Q: What does r2SCAN give for YZnAl [P$\bar{6}$m2, #187]?
A: The principal EFG component V$_{zz}$ at the Y site is -3.99 ×10²¹ V/m², the η$_Q$(Y) is 0.00, the principal EFG component V$_{zz}$ at the Zn site is 6.31 ×10²¹ V/m², the η$_Q$(Zn) is 0.00, the absolute value of eQV_zz/h at the zinc nucleus is 18.6 MHz and the frequency of the uppermost Zn NQR line is 5.58 MHz.

Task: estimate the r2SCAN result for Ni$_4$ZnN [C2/c, #15].
Answer: principal EFG component V$_{zz}$ at the Zn site 2.50 ×10²¹ V/m², η$_Q$(Zn) 0.52, absolute value of eQV_zz/h at the zinc nucleus 7.39 MHz, frequency of the uppermost Zn NQR line 2.11 MHz, principal EFG component V$_{zz}$ at the N site -0.99 ×10²¹ V/m² and η$_Q$(N) 0.99

Task: estimate the r2SCAN result for Sr4PdAg2 [C2/m].
Answer: principal EFG component V$_{zz}$ at the Pd site -2.53 ×10²¹ V/m², η$_Q$(Pd) 0.40, absolute value of eQV_zz/h at the palladium nucleus 40.3 MHz, frequency of the uppermost Pd NQR line 11.8 MHz, principal EFG component V$_{zz}$ at the Ag site 5.84 ×10²¹ V/m² and η$_Q$(Ag) 0.17

Q: What does r2SCAN give for Cr2TiS4 [C2/m]?
A: The principal EFG component V$_{zz}$ at the Cr site is -0.83 ×10²¹ V/m², the η$_Q$(Cr) is 0.05, the absolute value of eQV_zz/h at the chromium nucleus is 3.00 MHz, the frequency of the uppermost Cr NQR line is 1.50 MHz, the principal EFG component V$_{zz}$ at the Ti site is -2.69 ×10²¹ V/m² and the η$_Q$(Ti) is 0.73.

Q: What does r²SCAN+rVV10 give for KGaHfCl6 [P-31c]?
A: The principal EFG component V$_{zz}$ at the K site is 1.05 ×10²¹ V/m², the η$_Q$(K) is 0.00, the absolute value of eQV_zz/h at the potassium nucleus is 1.53 MHz, the frequency of the uppermost K NQR line is 0.765 MHz, the principal EFG component V$_{zz}$ at the Ga site is 1.01 ×10²¹ V/m² and the η$_Q$(Ga) is 0.00.

Task: estimate the r²SCAN+rVV10 result for orthorhombic Ca₃AlBi₃ [Cmce].
Answer: principal EFG component V$_{zz}$ at the Al site -0.68 ×10²¹ V/m², η$_Q$(Al) 0.17, absolute value of eQV_zz/h at the aluminum nucleus 2.41 MHz and frequency of the uppermost Al NQR line 0.719 MHz

Task: estimate the r2SCAN result for BaMg$_3$TiN$_4$ [Cm, #8].
Answer: principal EFG component V$_{zz}$ at the Ba site -7.88 ×10²¹ V/m², η$_Q$(Ba) 0.34, absolute value of eQV_zz/h at the barium nucleus 45.0 MHz, frequency of the uppermost Ba NQR line 22.9 MHz, principal EFG component V$_{zz}$ at the Ti site 4.59 ×10²¹ V/m² and η$_Q$(Ti) 0.34

Task: estimate the r²SCAN+U+rVV10 result for FeAl$_2$Br$_8$ [C2/m, #12].
Answer: principal EFG component V$_{zz}$ at the Fe site 21.1 ×10²¹ V/m², η$_Q$(Fe) 0.25, principal EFG component V$_{zz}$ at the Al site -1.46 ×10²¹ V/m², η$_Q$(Al) 0.30, absolute value of eQV_zz/h at the aluminum nucleus 5.18 MHz and frequency of the uppermost Al NQR line 1.53 MHz

Task: estimate the r²SCAN+rVV10 result for NaNbOBr$_4$ [C2, #5].
Answer: principal EFG component V$_{zz}$ at the Na site -0.23 ×10²¹ V/m², η$_Q$(Na) 0.60, absolute value of eQV_zz/h at the sodium nucleus 0.571 MHz, frequency of the uppermost Na NQR line 0.303 MHz, principal EFG component V$_{zz}$ at the Nb site -18.7 ×10²¹ V/m² and η$_Q$(Nb) 0.06

Q: What does r²SCAN+rVV10 give for Ba$_2$TeBr$_2$ [P$\bar{3}$m1, #164]?
A: The principal EFG component V$_{zz}$ at the Br site is -0.093 ×10²¹ V/m², the η$_Q$(Br) is 0.00, the absolute value of eQV_zz/h at the bromine nucleus is 0.691 MHz and the frequency of the uppermost Br NQR line is 0.346 MHz.

Task: estimate the r²SCAN+rVV10 result for tungsten(VI) dioxydiiodide [P4/mmm, #123].
Answer: principal EFG component V$_{zz}$ at the W site 57.8 ×10²¹ V/m², η$_Q$(W) 0.00, principal EFG component V$_{zz}$ at the O site -3.83 ×10²¹ V/m², η$_Q$(O) 0.41, absolute value of eQV_zz/h at the oxygen nucleus 2.37 MHz and frequency of the uppermost O NQR line 0.690 MHz

Task: estimate the r2SCAN result for BaGaN [C2/m, #12].
Answer: principal EFG component V$_{zz}$ at the Ba site -9.91 ×10²¹ V/m², η$_Q$(Ba) 0.32, absolute value of eQV_zz/h at the barium nucleus 56.6 MHz, frequency of the uppermost Ba NQR line 28.8 MHz, principal EFG component V$_{zz}$ at the Ga site 4.44 ×10²¹ V/m² and η$_Q$(Ga) 0.13

Q: What does r²SCAN+rVV10 give for monoclinic Cs₃La₂DyTe₆ [C2/m]?
A: The principal EFG component V$_{zz}$ at the La site is 2.33 ×10²¹ V/m², the η$_Q$(La) is 0.08, the absolute value of eQV_zz/h at the lanthanum nucleus is 11.6 MHz and the frequency of the uppermost La NQR line is 2.49 MHz.

Q: What does r2SCAN give for Sr5CaMg6 [Immm]?
A: The principal EFG component V$_{zz}$ at the Ca site is 0.35 ×10²¹ V/m², the η$_Q$(Ca) is 0.72, the absolute value of eQV_zz/h at the calcium nucleus is 0.350 MHz and the frequency of the uppermost Ca NQR line is 0.071 MHz.

Q: What does r²SCAN+rVV10 give for C3H5N3S [P21/c]?
A: The principal EFG component V$_{zz}$ at the S site is 15.9 ×10²¹ V/m², the η$_Q$(S) is 0.88, the absolute value of eQV_zz/h at the sulfur nucleus is 26.7 MHz and the frequency of the uppermost S NQR line is 15.0 MHz.

Task: estimate the r2SCAN result for Ni$_3$IrGa$_2$ [P2/m, #10].
Answer: principal EFG component V$_{zz}$ at the Ga site -4.91 ×10²¹ V/m², η$_Q$(Ga) 0.12, absolute value of eQV_zz/h at the gallium nucleus 20.3 MHz and frequency of the uppermost Ga NQR line 10.2 MHz